HSE predicts that CdRh2O4 (space group Fd-3m) has a computed Eg^dir of 2.75 eV and a computed Eg (with SOC) of 2.76 eV.